GGA-PBEsol predicts that PtPd2Ti3Ge2Si (Amm2) has a volume of the conventional unit cell of 269.6 Å³ and a number of atoms in the cell of 18.